Computed values

When HgLa₂Na₂O₅ [R-3m, rhombohedral] is calculated with r2SCAN, the unit cell volume (hexagonal axes, Z = 6) is 1036 Å³.
When Zr2V17 [R-3m] is calculated with r2SCAN, the unit cell volume (hexagonal axes) is 844.7 Å³ and the number of formula units Z is 3.
When Ag2InBS4 [I-4] is calculated with r2SCAN, the unit cell volume is 323.5 Å³ and the number of atoms in the cell is 16.
We ran PET-OMAD-S (machine-learned potential) on Zn₄MgS₄Se [R3m, rhombohedral] and found that its unit cell volume (hexagonal axes) is 613.2 Å³ and its number of atoms in the cell is 30.
We ran LDA on GaAl₃N₄ [P3m1, trigonal] and found that its unit cell volume is 83.41 Å³ and its number of formula units Z is 1.
When Hg₂MgSe₃ [Imm2, orthorhombic] is calculated with r2SCAN+D3(BJ), the unit cell volume is 334.9 Å³ and the number of atoms in the cell is 12.
We ran PET-OMat-S (machine-learned potential) on HfSr₂S₄ [I4/mmm, tetragonal] and found that its unit cell volume (14 atoms) is 364.8 Å³.
We ran PET-OMat-S (machine-learned potential) on La2NiCuGe2 [P-6m2] and found that its unit cell volume (Z = 1) is 130.5 Å³ and its volume per atom is 21.76 Å³.
We ran PBEsol on ordered TaAs₀.₅P₀.₅ [Imm2, orthorhombic] and found that its unit cell volume (8 atoms) is 130.1 Å³.
When CoMoSi [F-43m, cubic] is calculated with SevenNet-0 (machine-learned potential), the unit cell volume is 168.9 Å³ and the number of atoms in the cell is 12.
We ran r2SCAN on fcc In and found that its unit cell volume is 105.2 Å³, its number of atoms in the cell is 4 and its volume per atom is 26.31 Å³.
When Sn₂Sr₂Te [R-3m, rhombohedral] is calculated with r2SCAN, the unit cell volume (hexagonal axes, Z = 3) is 521.1 Å³ and the volume per atom is 34.74 Å³.
When In2Ga3P5 [C2] is calculated with PBE+D3, the unit cell volume is 458.2 Å³, the number of formula units Z is 2 and the volume per atom is 22.91 Å³.
We ran optB88-vdW on GaHf₂Ge₃ [R-3m, rhombohedral] and found that its unit cell volume (hexagonal axes, 18 atoms) is 344.7 Å³.
When Cd₄BaAs₃ [R-3m, rhombohedral] is calculated with r2SCAN, the unit cell volume (hexagonal axes) is 637.7 Å³, the number of atoms in the cell is 24 and the volume per atom is 26.57 Å³.
When 1T-PtSe₂ is calculated with PBE+D3(BJ), the unit cell volume is 59.35 Å³ and the number of formula units Z is 1.
When InSb is calculated with r2SCAN, the unit cell volume (Z = 4) is 280.0 Å³.
When CdMgF₄ [Cmmm, orthorhombic] is calculated with PET-MAD-S 1.6 (machine-learned potential), the unit cell volume is 156.4 Å³ and the number of formula units Z is 2.
We ran PBEsol on CaSrICl3 [R3m] and found that its unit cell volume (hexagonal axes, 18 atoms) is 542.5 Å³.
When quadruple perovskite Cr₄Mn₃LaO₁₂ is calculated with HSE06, the unit cell volume is 402.0 Å³ and the number of formula units Z is 2.
We ran HSE06 on VZrGe [P4/nmm, tetragonal] and found that its unit cell volume is 99.94 Å³ and its number of atoms in the cell is 6.
We ran r2SCAN on MgSiO3 [C2/c] and found that its unit cell volume is 691.8 Å³, its number of atoms in the cell is 60 and its volume per atom is 11.53 Å³.
We ran HSE06 on RuCu5 [P4/mmm] and found that its unit cell volume is 73.17 Å³, its number of formula units Z is 1 and its volume per atom is 12.20 Å³.
When Pb₅Cd₃O₈ [Imm2, orthorhombic] is calculated with PBEsol, the unit cell volume (32 atoms) is 616.6 Å³.
We ran r2SCAN on W₂InNaO₈ [P-3m1, trigonal] and found that its unit cell volume is 190.7 Å³ and its number of atoms in the cell is 12.
When ReV₃ [Fm-3m, cubic] is calculated with PBEsol, the unit cell volume (Z = 4) is 211.4 Å³.
When MoCr₃ [Fm-3m, cubic] is calculated with PET-OMAD-S (machine-learned potential), the unit cell volume is 195.8 Å³, the number of formula units Z is 4 and the volume per atom is 12.24 Å³.
We ran LDA on YAlO3 [R32] and found that its unit cell volume (hexagonal axes, Z = 6) is 331.9 Å³.
When zavaritskite (BiOF) is calculated with r2SCAN, the unit cell volume is 87.00 Å³, the number of formula units Z is 2 and the volume per atom is 14.50 Å³.
We ran MACE-MPA-0 (machine-learned potential) on Co₅InS₈ [C2/m, monoclinic] and found that its unit cell volume (28 atoms) is 439.4 Å³.
When CdHgSTe [R3m] is calculated with MACE-MPA-0 (machine-learned potential), the unit cell volume (hexagonal axes) is 382.6 Å³ and the number of atoms in the cell is 12.
When Ge₄Te₃S [R-3m, rhombohedral] is calculated with r2SCAN+rVV10, the unit cell volume (hexagonal axes) is 1293 Å³ and the number of formula units Z is 6.